DFT results

We ran a learned potential, harmonic, on a structure that the potential relaxed and DFT didn't on K₄Na₅Li₃S₆O₂₄ (P3, No. 143) and found that its upper-to-lower edge frequency ratio of the lowest phonon band gap (machine-learning potential, 1 if no gap) is 1.22, its zero-point vibrational energy (ZPVE) from a machine-learning interatomic potential is 81.5 meV atom⁻¹ and its MLIP vibrational entropy S_vib at 298 K is 924 J/(mol K). We ran PBEsol on half-Heusler TaFeSb and found that its min. optical phonon freq. at Γ (imag. as negative) is 184.1 cm⁻¹, its average electronic part of the relative permittivity is 20.99, its isotropically averaged linear thermal expansion coefficient (TEC) at 300 K is 6.223 ppm/K, its Grüneisen coefficient at a temperature of 300 K is 1.607, its constant-pressure heat capacity at 300 K is 69.57 J/(mol K) and its S at 298.15 K is 88.71 J/(mol K). When AlB2-type MgB₂ (P6/mmm, No. 191) is calculated with PET-OMAD-S (machine-learned potential), the S at 298.15 K is 34.23 J/(mol K). Experiment gives it a standard entropy of 8.6 cal/(mol K) (298 K). We ran PBEsol on Cd₂TiSnO₆ (R3, No. 146) and found that its average electronic part of the relative permittivity is 5.420, its isotropically averaged linear thermal expansion coefficient (TEC) at 300 K is 7.835 ppm/K, its Grüneisen coefficient at a temperature of 300 K is 1.301, its constant-pressure heat capacity at 300 K is 201.0 J/(mol K), its S at 298.15 K is 215.9 J/(mol K) and its orientationally averaged refractive index in the long-wavelength limit is 2.328. When BaSr₂GaS₄Cl (I4/mcm, No. 140) is calculated with a learned potential, harmonic, on a structure that the potential relaxed and DFT didn't, the upper-to-lower edge frequency ratio of the lowest phonon band gap (machine-learning potential, 1 if no gap) is 1.46, the zero-point vibrational energy (ZPVE) from a machine-learning interatomic potential is 32.0 meV atom⁻¹ and the MLIP vibrational entropy S_vib at 298 K is 306.9 J/(mol K). We ran a learned potential, quasi-harmonic to first order, at constant pressure, on a structure that the potential relaxed and DFT didn't on Li₄HgP₂ (R3m, No. 160) and found that its constant-pressure heat capacity at 300 K from a machine-learning potential is 158.2 J/(mol K). When antifluorite Na₂Se (Fm3̄m, No. 225) is calculated with PET-OMAD-S (machine-learned potential), the isotropically averaged linear thermal expansion coefficient (TEC) at 300 K is 31.20 ppm/K, the Grüneisen coefficient at a temperature of 300 K is 1.448, the constant-pressure heat capacity at 300 K is 74.94 J/(mol K) and the S at 298.15 K is 113.34 J/(mol K). When BaSr₂Hg₃ (P3̄m1, No. 164) is calculated with PET-OMAD-S (machine-learned potential), the isotropically averaged linear thermal expansion coefficient (TEC) at 300 K is 25.43 ppm/K, the Grüneisen coefficient at a temperature of 300 K is 1.704, the constant-pressure heat capacity at 300 K is 154.02 J/(mol K) and the S at 298.15 K is 336.90 J/(mol K). When Na2S (R3m) is calculated with PBEsol, harmonic, the PBEsol first phonon gap edge ratio (upper/lower, 1 if gapless) is 1, the PBEsol zero-point energy is 30.8 meV atom⁻¹, the vibrational contribution to the entropy at T = 298 K from DFT-PBEsol is 99.3 J/(mol K) and the harmonic lattice specific heat at 298 K computed with the PBEsol functional is 70.5 J/(mol K). In the lab, Na2S (Fm-3m) shows a standard entropy of 23.4 cal/(mol K) (298 K) and a heat capacity of 79.45 J/(mol K) (298 K). We ran PET-OMAD-S (machine-learned potential) on ZnGeN2 (R-3m) and found that its min. optical phonon freq. at Γ (imag. as negative) is 102.7 cm⁻¹, its isotropically averaged linear thermal expansion coefficient (TEC) at 300 K is 11.10 ppm/K, its CTE perpendicular to c at 300 K is 10.56 ppm/K, its CTE ∥ c at 300 K is 12.20 ppm/K, its Grüneisen coefficient at a temperature of 300 K is 2.039 and its constant-pressure heat capacity at 300 K is 80.52 J/(mol K). When Ca₂LuAgSe₄ (Cmmm, No. 65) (element: Ag) is calculated with r²SCAN+rVV10, harmonic, the ratio of the frequencies just above and just below the lowest phonon gap in r2SCAN (1 for a gapless spectrum) is 1, the vibrational zero-point energy at the r²SCAN level is 24.2 meV atom⁻¹, the lattice vibrational entropy (r2SCAN, T = 298 K) is 328.0 J/(mol K), the constant-volume heat capacity at 298 K (r2SCAN, harmonic approximation) is 192.0 J/(mol K), the mean vibration frequency of silver atoms with the r²SCAN meta-GGA is 35 cm⁻¹ and the RMS displacement of Ag along one axis at 298 K (r2SCAN) is 0.256 angstrom. When CdZnSSe (P3m1, No. 156) is calculated with PBEsol, the S at 298.15 K is 149.08 J/(mol K). When Al2NP (R3m) is calculated with PBEsol, the min. optical phonon freq. at Γ (imag. as negative) is 148.3 cm⁻¹, the constant-pressure heat capacity at 300 K is 76.16 J/(mol K) and the S at 298.15 K is 67.24 J/(mol K). When NaI (Fm3̄m, No. 225) is calculated with PET-OMAD-S (machine-learned potential), the isotropically averaged linear thermal expansion coefficient (TEC) at 300 K is 44.45 ppm/K, the Grüneisen coefficient at a temperature of 300 K is 1.694, the constant-pressure heat capacity at 300 K is 52.34 J/(mol K) and the S at 298.15 K is 99.26 J/(mol K). When it is measured, the linear thermal expansion coefficient is 45 10⁻⁶/K (300 K), the Grüneisen parameter is 1.71 (high-temperature limit, thermal expansion data), the heat capacity is 52 J/(mol K) (cubic, 273 K) and the standard entropy is 98.53 J/(mol K) (298 K). We ran self-consistent phonons (a learned potential corrected by r²SCAN, on DFT's structure as the potential relaxed it when warm) on chalcopyrite ZnGeAs₂ (temperature: 300) and found that its vibrational free energy at 300 K from SCPH with an r2SCAN-corrected potential is -20.3 meV atom⁻¹, its vibrational entropy at 300 K by SCPH in a potential corrected to r2SCAN is 132.4 J/(mol K), its temperature above which the structure is dynamically stable by SCPH with a machine-learning potential corrected to r2SCAN is 0.0 K and its anharmonicity score at 300 K for classical nuclei from SCPH with an r²SCAN-corrected ML potential is 0.18. In experiments on it, the standard entropy is 150.7 J/(mol K). We ran PET-MAD, harmonic, on a structure that the potential relaxed and DFT didn't on Sr₂Hg (P4/mmm, No. 123) and found that its upper-to-lower edge frequency ratio of the lowest phonon band gap (machine-learning potential, 1 if no gap) is 1, its zero-point vibrational energy (ZPVE) from a machine-learning interatomic potential is 13.4 meV atom⁻¹ and its MLIP vibrational entropy S_vib at 298 K is 161.4 J/(mol K).